DFT results

crystal, symmetry, functional, result
trigonal Br6 Ga1 Hf1 Na1, P-31c, r2SCAN+rVV10, effective mass of electrons in the (001) plane 1.1 m_e; electron effective mass along [001] 0.88 m_e
triclinic Au1 F6 Sr1, P-1, r2SCAN, electron effective mass along an axis tilted 6 degrees from [011] 16 m_e; electron effective mass along an axis tilted 11 degrees from [01−1] 36 m_e; electron eff. mass (6° off the (100) normal) 39 m_e
SrPdF6, R-3, r2SCAN, effective mass of electrons in the (001) plane 5.9 m_e; electron effective mass along [001] 2.4 m_e
tetragonal F4 K1 O2 Re1, P-42_1m, r2SCAN+rVV10, effective mass of electrons in the (001) plane 20 m_e
tetragonal O1 Pb1, I4/m, r2SCAN+rVV10, effective mass of electrons in the (001) plane 0.40 m_e; electron effective mass along [001] 0.38 m_e
barberiite (NH4BF4), -, r2SCAN+rVV10, electron effective mass along a 0.60 m_e; electron effective mass along [001] 0.60 m_e; b-axis electron effective mass 0.61 m_e
orthorhombic F2 I1 K1 O2, Pca2_1, r2SCAN, electron effective mass along [001] 0.80 m_e; electron effective mass along a 2.5 m_e; b-axis electron effective mass 2.9 m_e
monoclinic Mn2 Nb3 O12 V1, Pc, r2SCAN+U, b-axis electron effective mass 4.9 m_e; electron effective mass along [001] 9.8 m_e
orthorhombic Ca1 Cu1 Sc1 Te3, Pnma, r2SCAN+rVV10, b-axis electron effective mass 0.31 m_e; electron effective mass along a 1.2 m_e; electron effective mass along [001] 3.1 m_e
monoclinic Ca1 Cl6 Co2, C2/m, r2SCAN+U+rVV10, b-axis electron effective mass 6.7 m_e
orthorhombic Ca1 N1 O2 Ta1, Pmc2_1, r2SCAN, b-axis electron effective mass 0.79 m_e; electron effective mass along a 0.88 m_e; electron effective mass along [001] 0.96 m_e
triclinic C14H14FNO2, P-1, r2SCAN+rVV10, m_e* (3° from [001]) 2.8 m_e; electron m* at 2° relative to the a axis 11 m_e; conduction-band effective mass 4° off the ac-plane normal 22 m_e
trigonal Ba1 Cu2 S4 Sn1, P3_121, r2SCAN, effective mass of electrons in the (001) plane 0.18 m_e; electron effective mass along [001] 0.20 m_e
tetragonal Br1 Cu1 La1 O7 Ta2, P4/mmm, r2SCAN, effective mass of electrons in the (001) plane 1.2 m_e; electron effective mass along [001] 4.7 m_e
triclinic C14H13O5P, P-1, r2SCAN+rVV10, electron m* at 2° relative to the a axis 1.3 m_e
monoclinic Mg1 O20 Ti11, Cm, r2SCAN+U, electron effective mass along a 1.8 m_e; b-axis electron effective mass 16 m_e
C10H8Cl2Fe, C2/c, r2SCAN+rVV10, electron eff. mass (18° off the (100) normal) 0.62 m_e; b-axis electron effective mass 20 m_e; m_e* (18° from [001]) 24 m_e
monoclinic B2 Eu2 Fe1 O6, C2/m, r2SCAN+U, conduction-band effective mass at 12° from the normal to the (001) plane 0.95 m_e; b-axis electron effective mass 1.4 m_e; electron m* at 12° relative to the a axis 1.5 m_e
tetragonal As2 Rb2 Sr1 Yb1, P-4m2, r2SCAN+rVV10, effective mass of electrons in the (001) plane 0.50 m_e; electron effective mass along [001] 0.86 m_e
monoclinic Ca1 Ni1 O6 Ti2, C2/c, r2SCAN+U, m_e* (2° from [001]) 9.0 m_e; b-axis electron effective mass 9.7 m_e; electron eff. mass (2° off the (100) normal) 19 m_e
tetragonal Br2 F1 In1 V1, P4/mmm, r2SCAN+U, effective mass of electrons in the (001) plane 0.32 m_e; electron effective mass along [001] 0.17 m_e
monoclinic Fe1 O8 Re2, C2/m, r2SCAN+U+rVV10, electron m* at 3° relative to the a axis 0.96 m_e; b-axis electron effective mass 2.2 m_e; conduction-band effective mass at 3° from the normal to the (001) plane 3.0 m_e
monoclinic Cl8 Ga2 Sr1, P2/c, r2SCAN+rVV10, electron effective mass along [001] 0.45 m_e; b-axis electron effective mass 0.52 m_e; effective electron mass along a* 1.2 m_e
orthorhombic As1 Cu1 La2 S5, Cmc2_1, r2SCAN, electron effective mass along a 0.68 m_e; electron effective mass along [001] 0.76 m_e; b-axis electron effective mass 1.6 m_e